At the r²SCAN+U+rVV10 level, the tungsten molybdenum chloride WMoCl6 [P-31c] shows a volume of the unit cell of 385.8 Å³ and a number of formula units Z of 2.

According to r²SCAN, hafnium zirconate [P-4m2] has a cell volume of 66.62 Å³ and a number of atoms in the cell of 6.

At the PBE level, chalcopyrite SnMgP2 shows a cell volume V (Z = 4) of 409.1 Å³.

According to PBE, the barium magnesium sulfide Ba3MgS4 [Pm-3m] has a cell volume (8 atoms) of 244.3 Å³.

According to EAM (force field), AgCuAl intermetallic [I4mm] (remark: doubtful: it relaxed to a cell whose proportions differ from the given one's by over 8%) has a unit cell volume of 94.07 Å³ and a number of formula units Z of 2.

At the r²SCANh level, B4PAs2Sb [R3m] shows a volume of the conventional unit cell (hexagonal axes) of 339.8 Å³ and a number of formula units Z of 3.

At the r²SCAN level, Y4As2S3 [P-6m2] shows a unit cell volume of 230.3 Å³, a number of formula units Z of 1 and a volume per atom of 25.59 Å³.

At the r²SCAN+rVV10 level, AgZn2GaS4 [I-42m] shows a volume of the unit cell of 323.8 Å³, a number of formula units Z of 2 and a volume per atom of 20.24 Å³.